Computed values

DFT-r2SCAN run on orthorhombic CrNpO8Sc2 (Cmmm) finished: Cr–O nearest-neighbor distance = 1.86 Å, Np–O nearest-neighbor distance = 2.01 Å, Sc–O nearest-neighbor distance = 2.08 Å
HSE06 + spin-orbit coupling run on monoclinic calcium pyroniobate (Ca2Nb2O7) (C2/m), negative charge carriers (e⁻) finished: peak τ-scaled power factor σS²/τ at 300 K = 14 ×10¹⁰ W/(m K² s), peak τ-scaled power factor σS²/τ at 600 K = 14 ×10¹⁰ W/(m K² s), peak τ-scaled power factor σS²/τ at 900 K = 14 ×10¹⁰ W/(m K² s)